Crystal  Symmetry  System  Method  Remark  Result
rhombohedral LaO2Rb  No. 166  T/K = 300  r²SCAN  -  median phonon mean free path for heat conduction 11 nm; median group velocity vg of the heat carriers 2.4 km/s; median phonon scattering time for heat-carrying modes 5.5 ps
ZrAl3-type Pd3Tl  I4/mmm  electrons  r²SCAN+SOC  The undoped crystal's own electrons and holes change the coefficient by 10 μV/K or more up to 10²¹ per cm³ at 300 K, up to 10²¹ at 600 K and up to 10²¹ at 900 K, and the second set's often at heavier doping and lower temperature too. Those values, of which some even have their sign reversed, hang on the overlap, and on giving electrons and holes the same relaxation time  maximum power factor per unit relaxation time (PF/τ) at 600 K 1.0 ×10¹⁰ W/(m K² s); maximum power factor per unit relaxation time (PF/τ) at 900 K 13 ×10¹⁰ W/(m K² s)
monoclinic S6Sb3Y  No. 11  -  HSE06+SOC  -  undoped thermopower at 900 K with ∇T along the direction of best electrical conduction -306 μV K⁻¹; intrinsic thermopower along the second most conductive direction at 900 K -530 μV K⁻¹; Seebeck coeff. (intrinsic, 3rd most conductive direction, 900 K) 361 μV K⁻¹
2H-MoS2  -  pair made of a W dopant on a Mo site and a S monovacancy (WMo–VS)  HSE06  shallow levels aren't counted  upper limit of the stable charge-state range 0 e; minimum stable charge -1 e
monoclinic CdPSbSn  No. 9  Al dopant on a Sn site (AlSn)  r²SCAN+rVV10 with HSE06 band edges  -  trap level Et − Ev (0/-) 0.02 eV; trap depth Ec − Et (0/-) 0.57 eV
tetragonal LaNi2Zn4  No. 136  -  r²SCAN  -  unsigned quadrupole coupling constant (QCC) of Ni 26.4 MHz; Ni NQR frequency ν_NQR (highest line) 13.2 MHz; EFG tensor eigenvalue Vzz for Zn 4.69 ×10²¹ V/m²; EFG asymmetry parameter η at the Zn site 0.19; unsigned quadrupole coupling constant (QCC) of Zn 13.8 MHz; Zn NQR frequency ν_NQR (highest line) 4.12 MHz
Ru2Si(001) (Pnma)/thorium dioxide (111) (Fm-3m) interface  -  -  r²SCAN+rVV10  -  shortest film–substrate distance 1.74 Å; interface dipole barrier 1.40 eV
tetragonal FeO4Ru  No. 109  T/K = 600  r²SCAN+U  -  ω at 50% κph accumulation 87 cm^-1; ω at 90% κph accumulation 209 cm^-1
monoclinic CdMgP4Si2  No. 7  -  r²SCAN+rVV10  -  ρ 3.14 g/cm³; E_compound − E_competing phases 2 meV/atom; cohesive energy of the solid 3.78 eV atom⁻¹
tetragonal AgCuSn2Sr  No. 119  -  r²SCAN  -  ε1 at 633 nm 4.6; ε2 at 633 nm 12
tetragonal CoLa4Sb2  No. 139  -  r²SCAN+rVV10  -  cell volume per atom 30.7 Å³ per atom
hexagonal CScSnZr  No. 186  (10-10)-oriented surface, 11.6 Å slab  r²SCAN  -  surface energy 2.06 J/m^2
cubic FeTi  No. 221  (100)-oriented surface, terminated by a half layer of Fe over Ti  r²SCAN  -  surface energy 3.25 J/m^2
rhombohedral Ga2In3P7Tl2  No. 160  -  GFN1-xTB (tight binding)  -  cell volume per atom 26.0 Å³ per atom
cubic MnOZr3  No. 221  uniaxially strained by -3% along [110]  r²SCAN  -  near-Fermi-level density of states (DOS, window half-width ≈ 0.2 eV) 0.706 states/eV per atom; spin polarisation near the Fermi level -30.40 %; maximum local spin moment 4.082 μB; strain energy 7.514 meV/atom; uniaxial stress σ (positive in tension) -4.593 GPa
Rb2CaEuSb2  P-4m2  -  r²SCAN+rVV10  -  vibrational free energy at 50 K 14 meV/atom; vibrational free energy at 100 K 5 meV/atom; vibrational free energy at 200 K -30 meV/atom; vibrational free energy at 298 K -76 meV/atom; vibrational free energy at 600 K -263 meV/atom; vibrational free energy at 1000 K -570 meV/atom